AgScSe2 (R-3m, rhombohedral) by GGA-PBEsol => conventional cell volume (hexagonal axes, Z = 3) 253.0 Å³